DFT results

At the r2SCAN+SOC level, a germanium-on-carbon substitution (Ge(C)) (site 1 of 2) in monoclinic Hf8C3N4 (#12) (1 in 6) (remark: doubtful: it includes the strain energy of another functional's geometry) shows a substitution energy E_sub of 4.40 eV.
At the r2SCAN+rVV10 level, rhombohedral KAg2YCl6 (potassium silver yttrium chloride) (#146) shows a dNN(Y–Cl) of 2.65 Å, a dNN(Ag–Cl) of 2.69 Å and a dNN(K–Cl) of 3.00 Å.
According to r2SCAN meta-GGA, orthorhombic Zr4AuGa3 intermetallic (#25) has a CIE L* of 71, an a* coordinate in CIELAB color space of 4, a b* value of 2 and a C* of 4.
According to HSE06 hybrid DFT, a silicon-on-boron substitution (Si(B)) in orthorhombic HoMoB4 (holmium molybdenum boride) (#55) (site 4h at 0.21 0.81 0.5) (remark: further charges may be stable; 4f levels left out) has a (+/0) CTL above the VBM of 0.51 eV and a (+/0) CTL below the CBM of 0.00 eV.
According to r2SCAN meta-GGA, monoclinic La6CoAg2 intermetallic (#14) has an electric field gradient (EFG) Vzz at cobalt nuclei of -4.14 ×10²¹ V/m², an EFG asymmetry parameter η at the Co site of 0.47, a magnitude of e²qQ/h at the Co site of 42.0 MHz, a highest Co NQR frequency of 8.80 MHz, an electric field gradient (EFG) Vzz at silver nuclei of -3.40 ×10²¹ V/m² and an EFG asymmetry parameter η at the Ag site of 0.89.
According to r2SCAN+U, monoclinic FeHf(SO4)3 (#9) has a convex hull distance ΔE_hull of 0.0 meV atom⁻¹, a density ρ of 3.47 g/cm3 and a formation energy with SOC of -1.986 eV/atom.
At the r2SCAN+rVV10 with HSE06 band edges level, an iron-on-lanthanum substitution (Fe(La)) in orthorhombic SrLaAgSe2S (#63) (in the growth that favours it most) shows a formation energy for EF in the middle of the band gap of 1.35 eV.
At the r2SCAN+rVV10 level, monoclinic C10H24Br2GeP2 (#15) shows a m*h (∥ [101]) of 6.4 m_e.
At the r2SCAN+rVV10 level, monoclinic C14H14S2 (#14) shows a convex hull distance ΔE_hull of 135 meV atom⁻¹, a cohesive energy of 4.91 eV/atom and a density ρ of 1.41 g/cm3.
According to r2SCAN meta-GGA, monoclinic ordered Cd0.25Hg0.25Zn0.5Te (#6) has a computed lowest direct bandgap of 0.817 eV.
According to r2SCAN+D3(BJ), triclinic C24H12Cl4N4O2S8 (#2) (remark: without LO-TO splitting) has a highest-frequency Γ mode without LO–TO splitting of 3278 1/cm.
At the r2SCAN meta-GGA level, orthorhombic ordered Ba1.5Ca0.5Sn(010) (#72) (Ba termination above Sn, from the bulk band edges) shows a surface ionization energy of 1.99 eV.
At the r2SCAN meta-GGA level, Sr2Pt(OH)8 (P21/c) shows an average Bader charge of Sr of 1.67 e, an average Bader charge of Pt of 1.64 e, an average Bader charge of O of -1.21 e and an average Bader charge of H of 0.58 e.
According to PET-OMAD-S+D3(BJ) (machine-learned potential), orthorhombic SiTe (#36) (-3% biaxial strain in the (010) plane, other dimensions held) (remark: doubtful: it relaxed to a cell whose proportions differ from the given one's by over 8%) has a lowest zone-centre optic mode frequency (negative when imaginary) of 72.80 1/cm.
At the r2SCAN meta-GGA level, orthorhombic BaRh5P2 (barium rhodium phosphide) (#71) shows a modulus of rigidity of 62.5 GPa, a Young's modulus of 164 GPa, a transverse contraction ratio of 0.31, a density ρ of 9.04 g/cm3, a bulk modulus under hydrostatic loading of 144 GPa and a universal anisotropy index (5G_V/GR + KV/KR − 6) of 0.75.
At the r2SCAN meta-GGA level, trigonal Ti2V3Mo4 intermetallic (#164) shows an electric field gradient (EFG) Vzz at titanium nuclei of 0.47 ×10²¹ V/m², an EFG asymmetry parameter η at the Ti site of 0.00, a magnitude of e²qQ/h at the Ti site of 2.83 MHz and a highest Ti NQR frequency of 0.607 MHz.
According to HSE06 hybrid DFT, mobile electrons in beta-LiErO2 has a thermoelectric power at 900 K and a carrier density of 1e+18 cm⁻³ of -537 μV K⁻¹, a thermoelectric power at 900 K and a carrier density of 1e+19 cm⁻³ of -341 μV K⁻¹ and a thermoelectric power at 900 K and a carrier density of 1e+20 cm⁻³ of -158 μV K⁻¹.
According to r2SCAN + SOC, Ba3P2Se8 (P-3m1) has a spin-orbit-induced spin splitting in the valence band of 0.00 meV, a valence-band spin-splitting strength αv of 0.00 eV Å, a conduction band spin-splitting energy of 0.00 meV and a conduction band spin splitting parameter αc of 0.00 eV Å.
At the r2SCAN+rVV10 shifted to the HSE06 gap level, Li2NbBr6 (R-3) shows a n∞ of 2.14, an electronic dielectric constant of 4.57, an index of refraction at 589 nm of 2.01, a double refraction at long wavelengths of 0.081, a birefringence at 589 nm of 0.210 and an energy at which direct absorption first reaches 1 per micrometre of 1.42 eV.
At the evGW0@r2SCAN level, orthorhombic SbF3 (#40) (at 2 GPa) shows a computed lowest direct bandgap of 7.804 eV.
According to r2SCAN+rVV10 with HSE06 band edges, a silicon-on-tungsten substitution (Si(W)) in tungstenite (WS2) (#194) (in the growth that favours it most) has a ΔEf(q = +1) with the Fermi energy at the VBM of 4.25 eV, a ΔEf(q = 0) with the Fermi energy at the VBM of 3.92 eV, a ΔEf(q = -1) with the Fermi energy at the VBM of 4.22 eV and a ΔEf(q = -2) with the Fermi energy at the VBM of 5.10 eV.
According to r2SCAN meta-GGA, trigonal V4CrRu intermetallic (#156) has a heat of formation of -0.21 eV/atom.
According to r2SCAN+U+rVV10, tetragonal Tl2WCl6 (thallium tungsten chloride) (#139) has an average Bader charge of Tl of 0.80 e, an average Bader charge of W of 2.13 e and an average Bader charge of Cl of -0.62 e.
At the r2SCAN meta-GGA level, triclinic K2(NO2)(NO3) (#1) shows a conduction-band density-of-states effective mass of 11 m_e, a Nc at 300 K of 9.1e+20 cm^-3, a CB1–CB2 separation of 0.31 eV, a hole mass of 10 m_e, a valence band DOS mass of 22 m_e and an effective valence band density of states (300 K) of 2.5e+21 cm^-3.